3R-tungsten disulfide by r2SCAN+rVV10 → ΔE_f -0.92 eV atom⁻¹; vs expt.: WS2 (C7, P63/mmc): formation enthalpy = -259.4 kJ/mol (298.15 K)
C₂₆H₁₈N₈O₆ (P-1, #2) by r2SCAN+rVV10 → avg. Bader charge (C) 0.42 e, avg. Bader charge (H) 0.25 e, avg. Bader charge (O) -1.04 e, avg. Bader charge (N) -1.13 e
SrIrZnGa₂ (P4/mmm, #123) by r²SCAN → bulk elastic modulus 85 GPa
silver metaborate (AgBO₂) (I-42d, #122) by r2SCAN+rVV10 → mean atomic volume 9.2 Å³/atom
Mg₂Ga (P-62c, #190) by r²SCAN → ρλ product along the least favorable axis 25.2 ×10⁻¹⁶ Ω m²
Mn₂PtS₆ (C2/m, #12), at 600 K by r2SCAN+rVV10 → percentage ratio of third-order to harmonic forces under classical thermal sampling 22, percentage share of four-phonon interactions in the scattering of heat-conducting phonons 12, percent of lattice heat conduction due to interband phonon tunneling 1
K₃MgHf₂Ti₂Te₁₀ (P-1, #2) by r²SCAN → mean atomic volume 34.2 Å³/atom
P6/mmm SrPd5(10-10) on R32 Ni3Se2(10-11) by r2SCAN+rVV10 → work of interfacial separation 1.95 J/m2, shortest film–substrate distance 2.33 Å, Φ(SrPd₅) − Φ(Ni₃Se₂) 0.66 eV
BaPdAgIn (R3m, #160) by r²SCAN → In quadrupolar coupling magnitude 349 MHz, highest nuclear quadrupole resonance frequency of indium 58.1 MHz
BaMnWO₆ (P312, #149) by HSE06 → computed energy gap 3.73 eV
GaAlTe₃ (Cc, #9) by r2SCAN+rVV10 → ΔE_f -0.45 eV atom⁻¹
La₃Pt₂Sn₇ (Cmmm, #65) by r²SCAN → width of the hyperbolic frequency range 0.00 eV, average interband dielectric loss factor ε″ over the 800–2500 nm band 37
SrCuInTe₃ (P2₁/m, #11), at 300 K by r2SCAN+rVV10 → lattice thermal conductivity 1.0 W/m-K, k_L (no isotope scattering) 1.0 W/m-K, lattice thermal conductivity κ_L for 100 nm grains 0.83 W/m-K, lattice thermal diffusivity α_L 0.76 mm²/s, C_V/V 1.36 MJ/(m³ K), C_v-weighted anharmonic phonon linewidth as % of frequency 4.5
Ti5Te4 (I4/m) by r²SCAN → ρ 5.97 g/cm³, formation energy ΔE_cp relative to the most competing phases -83 meV/atom, cohesive energy 4.40 eV atom⁻¹, electronic DOS g(E_F) 0.52 per eV per atom
PdZrF8 (Cm) by r2SCAN+rVV10 → ΔE_f -2.70 eV atom⁻¹
AgBi₂InS₅ (Cmc2₁, #36) by r2SCAN with spin–orbit coupling (remark: The undoped crystal's own electrons and holes change the coefficient by 10 μV/K or more up to 10¹⁸ per cm³ at 900 K, and the second set's often at heavier doping and lower temperature too. Those values hang on the gap, and on giving electrons and holes the same relaxation time. r2SCAN usually makes a gap too narrow. HSE06 gives these bands a gap of 1.51 eV) → Seebeck coefficient S (undoped, DOS scattering, 600 K) -523 μV/K, Seebeck coefficient S (undoped, DOS scattering, 900 K) -278 μV/K
Co₀.₂₃₃Ru₀.₇₆₇Ga (Pm-3m, #221), configurationally random alloy by r²SCAN → average magnitude of the local Co spin moment (atomic spheres) 0.85 μB, average magnitude of the local Ru spin moment (atomic spheres) 0.07 μB
Cu2Ga2Se3S (C2), electrons by r2SCAN with spin–orbit coupling (remark: The undoped crystal's own electrons and holes change the coefficient by 10 μV/K or more up to 10¹⁸ per cm³ at 900 K, and the second set's often at heavier doping and lower temperature too. Those values hang on the gap, and on giving electrons and holes the same relaxation time. r2SCAN usually makes a gap too narrow. HSE06 gives these bands a gap of 1.51 eV) → maximum PF/τ at 300 K 1.2 ×10¹⁰ W/(m K² s), maximum PF/τ at 600 K 3.4 ×10¹⁰ W/(m K² s), maximum PF/τ at 900 K 6.2 ×10¹⁰ W/(m K² s)
Hg₈Cd₇NbTe₈Se₈ (P1, #1) by HSE06 → computed energy gap 0.00 eV
Sr₂Zn₅Al₃ (P-4m2, #115) by r²SCAN → real part of the relative permittivity at 633 nm -6.4, absorptive part ε_2 of the complex permittivity for 633 nm light 22
LaSeO3Cl (P21/m) by PBEsol (remark: without LO-TO splitting) → ω_max(Γ) 833 cm⁻¹
CaFe₄Si₆ (I-42m, #121) by r²SCAN → mean atomic volume 13.9 Å³/atom
K₄AgCu₃F₁₂ (Im-3m, #229) by HSE06 → computed energy gap 0.06 eV
CdZn4S4Se (Imm2) by r²SCAN → ρ 4.539 g/cm³, mean distance to the closest neighbouring atom 2.374 Å, a-axis lattice constant 3.905 Å, unit-cell parameter b 3.905 Å, cell length c 27.88 Å, ⟨d_NN⟩ (Cd site, 4-fold coordination) 2.524 Å
Cmcm NbB(010) on C2/c BiVO4(11-1), fit 4 by r2SCAN+rVV10 with HSE06 band edges (remark: this method failed a lab check: a barrier's change between two metals on one substrate) → φ_Bn 0.257 eV, φ_Bp 2.88 eV
Ti₄SnTe₈ (F-43m, #216) by r2SCAN+rVV10 → Ti 3d partial density of states at the Fermi level per eV per Ti atom 1.16, Sn 5s partial density of states at the Fermi level per eV per Sn atom 0.12, Sn 5p partial density of states at the Fermi level per eV per Sn atom 0.11, Te 5s partial density of states at the Fermi level per eV per Te atom 0.009, Te 5p partial density of states at the Fermi level per eV per Te atom 0.082
HfZrCS (P63mc) by r²SCAN → elastic constant C11 325 GPa, elastic constant C12 91.8 GPa, elastic constant C13 107 GPa, elastic constant C33 341 GPa, elastic constant C44 145 GPa
amorphous Sb38Ge23S39 by r2SCAN+rVV10 (remark: a learned potential made the glass; this method failed its lab check; its conductivities tend to be low) → κ_AF(300 K) 0.173 W/m-K, thermal diffusivity (300 K) 0.122 mm²/s
ordered K₁.₅Na₀.₅Po (Ibam, #72) by r2SCAN+rVV10 → K 3p electron count per atom (filled states) 6.0, occupied K 3p band center relative to the valence band maximum -13.92 eV, Po 6p electron count per atom (filled states) 5.3, occupied Po 6p band center relative to the valence band maximum -0.56 eV
orthorhombic germanium selenide, +1% uniaxial strain along [010] by r2SCAN+rVV10 → lowest optical phonon frequency at Γ (imaginary shown as negative) 32.40 cm⁻¹
GdV2Al20 (Fd-3m) by r²SCAN → ΔE_f -0.21 eV atom⁻¹
ordered Mg₀.₂₅Hg₀.₂₅Zn₀.₅Te (Amm2, #38) by PBEsol → mean atomic volume 30.7 Å³/atom